Q: What does r2SCAN+rVV10 with HSE06 band edges give for v(Ge) in monoclinic germanium(II) sulfide (P2_1/m) (remark: The perfect crystal gains by a distortion that a defect or a carrier set off in another calculation, so it is probably unstable at 0 K, and these numbers are for the undistorted form)?
A: The acceptor ionization energy (0/−) is 0.01 eV, the charge-state transition level (0/−) under the CBM is 0.46 eV, the charge-state transition level (−/2−) referenced to the VBM is 0.03 eV and the charge-state transition level (−/2−) under the CBM is 0.44 eV.

Q: What does DFT-r2SCAN give for Ag2ZnSnS4 (I-42m)?
A: The E_above_hull is 20 meV per atom, the cohesive energy is 3.27 eV/atom, the ρ is 4.78 g/cc and the formation energy with SOC is -0.476 eV/atom.
Experimentally, Ag2ZnSnS4 (pirquitasite, I-4) has a density of 4.822 g/cm³ (calculated from X-ray cell, X-ray diffraction).

Task: estimate the DFT-HSE06 result for orthorhombic nickel dinitrate (Pmn2_1).
Answer: calculated energy band gap 4.63 eV

Q: What does DFT-HSE06 give for tetragonal SnZn3Co4 (I4/mmm)?
A: The E_f is 0.28 eV/atom.

Q: What does r2SCAN+U give for trigonal Fe3Sr3SbSi2O14 (P321)?
A: The 3d-projected electron count per Fe site in the occupied bands is 5.7, the barycentre of the filled part of the Fe 3d band referenced to the valence band edge E_v is -5.14 eV, the 5s-projected electron count per Sb site in the occupied bands is 0.7, the barycentre of the filled part of the Sb 5s band referenced to the valence band edge E_v is -7.66 eV, the 5p-projected electron count per Sb site in the occupied bands is 1.0 and the barycentre of the filled part of the Sb 5p band referenced to the valence band edge E_v is -4.34 eV.

Task: estimate the DFT-r2SCAN result for tetragonal GaPdMg6 (I4/mmm).
Answer: average Bader volume per Mg atom 14.2 Å^3, average Bader volume per Pd atom 38.8 Å^3 and average Bader volume per Ga atom 33.0 Å^3

Task: estimate the DFT-PBEsol result for gupeiite (triiron silicide) (ε_[111] = -4.5%, uniaxial).
Answer: magnetic moment 1.11 μ_B/atom
When unstrained Fe3Si (D0_3, Fm-3m) is measured, the saturation moment per atom is 1.15 μB (polycrystal, 300 K, MPMS magnetometry).

Task: estimate the DFT-r2SCAN result for orthorhombic Al3Ag2IrZr2Hf (Amm2).
Answer: zz component of the Hf electric-field-gradient tensor in its principal axis system -9.60 ×10²¹ V/m², Hf NQCC (absolute value) 782 MHz, highest pure quadrupole resonance frequency of hafnium 164 MHz, zz component of the Zr electric-field-gradient tensor in its principal axis system -4.07 ×10²¹ V/m² and quadrupole asymmetry parameter for zirconium 0.07

Task: estimate the r2SCAN+rVV10 shifted to the HSE06 gap result for BaAgBr3 (C2/m).
Answer: zero-frequency electronic refractive index 1.89, high-frequency relative permittivity 3.57, n at 589 nm 1.93, birefringence in the long-wavelength limit 0.042, birefringence (λ = 589 nm) 0.048 and Abbe no. 28

Q: What does GW (G0W0@r2SCAN) give for Pb4SnSTe4 (R-3m) (+2% biaxial strain in the (10-10) plane)?
A: The calculated energy band gap is 0.39 eV.

Task: estimate the DFT-r2SCAN result for orthorhombic scandium(III) oxide (Pbcn) (at the lattice parameters of In2O3).
Answer: ε(0) 35.4
In the lab, unstrained Sc2O3 (bixbyite, Ia-3) shows a static permittivity of 14.

Q: What does DFT-r2SCAN give for rhombohedral SrSc3B4O12 (R32)?
A: The average on-site IFC (Sr) is 92 N/m, the average on-site IFC (Sc) is 179 N/m, the average on-site IFC (B) is 557 N/m and the average on-site IFC (O) is 297 N/m.